Calculated properties

formula, symmetry, theory, result
WTe2, Pmn21, r2SCAN+rVV10, unit cell volume (Z = 4) 316.0 Å³
Li3Pd2, R-3m, DFT (PBEsol), unit cell volume (hexagonal axes) 215.9 Å³; number of atoms in the cell 15